Simulation summary

Formula & Space group & Theory & Result & experiment \\
\hline
Bi4Si3O12 & I-43d & r²SCAN & mean linear thermal expansivity at 100 K 3.7 10⁻⁶/K; mean linear thermal expansivity at 200 K 5.4 10⁻⁶/K; mean linear thermal expansivity at 300 K 6.2 10⁻⁶/K; mean linear thermal expansivity at 400 K 6.7 10⁻⁶/K; mean linear thermal expansivity at 500 K 7.1 10⁻⁶/K; mean linear thermal expansivity at 700 K 7.4 10⁻⁶/K & linear thermal expansion coefficient = 7.09 10⁻⁶/K (ceramic, sintered at 900 °C) \\
cubic Y$_{4}$C$_{3}$ & No. 220 & r²SCAN & mean linear thermal expansivity at 100 K 6.5 10⁻⁶/K; mean linear thermal expansivity at 200 K 8.8 10⁻⁶/K; mean linear thermal expansivity at 300 K 9.6 10⁻⁶/K; mean linear thermal expansivity at 400 K 10.0 10⁻⁶/K; mean linear thermal expansivity at 500 K 10.2 10⁻⁶/K; mean linear thermal expansivity at 700 K 10.4 10⁻⁶/K & - \\
zinc-blende InAs & F-43m & r2SCAN+rVV10 & mean linear thermal expansivity at 100 K 2.1 10⁻⁶/K; mean linear thermal expansivity at 200 K 4.3 10⁻⁶/K; mean linear thermal expansivity at 300 K 4.9 10⁻⁶/K; mean linear thermal expansivity at 400 K 5.1 10⁻⁶/K; mean linear thermal expansivity at 500 K 5.3 10⁻⁶/K; mean linear thermal expansivity at 700 K 5.4 10⁻⁶/K & linear thermal expansion coefficient = 5.3 10⁻⁶/K (298 K) \\
monoclinic Al$_{7}$ScN$_{8}$ & No. 8 & r²SCAN & mean linear thermal expansivity at 1300 K 5.9 10⁻⁶/K & - \\